Computed values

monazite-type CaSO4 [P21/c], at 300 K by r²SCAN -> median mean free path Λ of thermal energy carriers 5.8 nm, κ-weighted median phonon speed 2.9 km s⁻¹, median τ of heat-carrying phonons 1.9 ps